Co2 Ni1 Ti1 in P4/mmm, No. 123, lattice fixed to that of TiRhCo2
functional: DFT (r2SCAN)
remark: doubtful
bulk modulus K: 148 GPa

Ca1 I1 N1 Sr1 in P-3m1, No. 164
functional: vdW-DF-cx
minimum optical phonon frequency ω_min at the Γ point (imaginary modes negative): 52.23 cm⁻¹

Al3 Ba1 Rh2 in Cmcm, No. 63
functional: DFT (r2SCAN)
Re ε_r at 633 nm wavelength: -5.3
optical dielectric constant (imaginary part, 633 nm): 14

tetragonal perovskite barium titanate, Eu_Ba center
functional: hybrid DFT (HSE06)
remark: By its imaginary polar vibration the perfect crystal would distort at 0 K, and these numbers are for the undistorted form
free-to-bound emission linewidth at 300 K (hole capture in charge state 0): 0.60 eV

Ag2 O4 Zn1 in I41/a, No. 88
functional: r2SCAN shifted to the HSE06 gap
refractive index n (λ → ∞): 2.93
high-frequency dielectric constant ε_∞: 8.57
refractive index at 589 nm: 3.48
birefringence Δn at long wavelengths: 0.237
refractive-index anisotropy at 589 nm: 0.122
lowest photon energy with direct absorption coefficient α_dir ≥ 1 μm⁻¹: 2.27 eV

Bi1 Ca2 O6 Sc1 in P21/c, No. 14
functional: DFT (r2SCAN)
Bi 6s orbital occupancy per atom: 0.9
DOS-weighted average of E − E_VBM over occupied Bi 6s states: -8.15 eV
Bi 6p orbital occupancy per atom: 1.1
DOS-weighted average of E − E_VBM over occupied Bi 6p states: -3.58 eV
Sc 3d orbital occupancy per atom: 1.2
DOS-weighted average of E − E_VBM over occupied Sc 3d states: -2.03 eV

Ca2 Fe1 Pt2 in Immm, No. 71
functional: DFT (r2SCAN)
nearest-neighbour Fe–Pt distance: 2.55 angstrom
nearest-neighbour Ca–Pt distance: 3.02 angstrom

Cu1 Mg1 Pt6 in Fm-3m, No. 225
functional: DFT (PBEsol)
bulk modulus K: 234 GPa

Au1 Cu1 Mg3 Y2 in Amm2, No. 38
functional: DFT (PBEsol)
density of states within about 0.2 eV of the Fermi energy: 0.621 states/eV per atom

(10-10)-oriented bismuth phosphate surface in P31m, No. 157
functional: DFT (r2SCAN)
E_vac − E_VBM: 6.36 eV

Co1 Hf1 Ir1 in Imma, No. 74
functional: DFT (r2SCAN)
E_f: -0.61 eV/atom

Au1 F6 Pd2 in C2/m, No. 12
functional: r2SCAN+rVV10
bulk modulus K: 31 GPa